According to r2SCAN+rVV10, Cs8H5F3 [R-3m] has a unit cell volume (hexagonal axes, Z = 3) of 1388 Å³ and a volume per atom of 28.91 Å³.

According to optB88-vdW, ZnPd2Al4 [Cmmm] has a unit-cell volume (14 atoms) of 226.4 Å³.

According to B3LYP, cubic perovskite SrTiO3 has a conventional cell volume of 60.60 Å³, a number of atoms in the cell of 5 and a volume per atom of 12.12 Å³.

At the PET-MAD-S 1.6+D3(BJ) (machine-learned potential) level, K2RbSc3S6 [Cm] shows a unit cell volume of 555.8 Å³ and a number of formula units Z of 2.